Computed values

| compound | space group | theory | real dielectric function ε_1(633 nm) | imaginary permittivity ε″ at 633 nm |
|---|---|---|---|---|
| ZrPd9Sn2 intermetallic | P4/mmm | r2SCAN meta-GGA | 0.81 | 31 |